Calculated properties

r2SCAN+rVV10 gives RbTl2ZnBr5 (space group I4/mcm) a mean Bader charge on rubidium atoms of 0.86 e, a mean Bader charge on thallium atoms of 0.69 e, a mean Bader charge on zinc atoms of 1.01 e and a mean Bader charge on bromine atoms of -0.65 e. r2SCAN+U+rVV10 predicts that NiV2F12 (space group P-1) has a mean Bader charge on nickel atoms of 1.57 e, a mean Bader charge on vanadium atoms of 2.65 e and a mean Bader charge on fluorine atoms of -0.57 e.